According to r²SCAN, ZnTi₄N₅ (I4/m, No. 87) has a shear modulus of 181 GPa and a Young's modulus of 446 GPa. According to r²SCAN, Sr₂Pd₃Sn₂ (C2/m, No. 12) has a nearest neighbours (Pd–Sn) of 2.63 Å and a nearest neighbours (Sr–Pd) of 3.31 Å. According to r²SCAN, PtCu₆Ag (P4/mmm, No. 123) has a shear modulus of 60.4 GPa, a Young's modulus of 161 GPa, a Poisson ratio of 0.34, a density of 11.2 g/cm³, a hydrostatic bulk modulus of 164 GPa and a universal anisotropy index of 1.2. According to r2SCAN+rVV10, CsHoSiS₄ (P2₁2₁2₁, No. 19) has an electron density of states mass of 2.9 m_e, an effective density of conduction states at 300 K of 1.2e+20 per cm³, a distance to the next conduction band of 0.00 eV, a hole mass of 2.2 m_e, a hole density of states mass of 4.9 m_e and an effective density of valence states at 300 K of 2.7e+20 per cm³. According to r2SCAN with HSE06 band edges, a Pb_Zr center in Pb₄ZrTi₃O₁₂ (I4mm, No. 107) has a transition level above valence band (0/-2) of 1.86 eV and a transition level below conduction band (0/-2) of 1.47 eV. According to r2SCAN+rVV10 with HSE06 band edges, Ge-site Dy in β-GeSe2 (P21/c) (crystallographic site 4e at (0.17, 0.15, 0.28), synthesis conditions most favoring the defect) has a formation energy with Fermi level in mid gap of 1.81 eV. According to r²SCAN, YZrAs2 (R-3m) has a colour CIELAB (L*) of 66, a colour CIELAB (a*) of -2, a colour CIELAB (b*) of -3 and a colour CIELAB (C*) of 4. According to r²SCAN, InGa₇N₈ (Cm, No. 8) has an electronic permittivity of 5.70, an ionic permittivity of 4.67, a refractive index of 2.39, a birefringence of 0.035, a reflectance below the gap of 0.168 and an electronic polarisability of 27.6 Å³ per formula unit. According to r²SCAN, a tungsten mononitride contact to germanium(001) has an interface energy of -0.30 J/m². At the r²SCAN level, Al2(AsO4)(OH)3 (C2/m) shows a r2SCAN gap without the coupling of 5.09 eV. According to r2SCAN with HSE06 band edges, an AuZn contact to silicon(111) (remark: this method failed its lab check) has an electron barrier of 0.78 eV and a hole barrier of 0.33 eV. At the r2SCAN with HSE06 band edges level, K on Ba's site in Ba5Pt2O9 (P321) (site 2d at 1/3 2/3 0.25) (remark: further charges may be stable) shows an emission width at 300 K (electron capture at charge 0) of 0.51 eV. At the r2SCAN+rVV10 level, WMo3Te2S6 (P-6m2) shows an energy of formation of -0.74 eV/atom. According to r²SCAN, iodosodalite (Na₄Al₃Si₃O₁₂I) (remark: signs depend on the cell's orientation) has a piezoelectric strain coefficient (d14) of 8.0 pC/N. According to r²SCAN, Ba₃Mg₄Zn₂Sb₆ (P31m, No. 157) (remark: doubtful) has a mean electron mass of 0.32 m_e. At the r²SCAN level, CdGaAsSe (R3m, No. 160) (using the CdGaSbSe cell parameters) shows a bulk modulus of 32 GPa.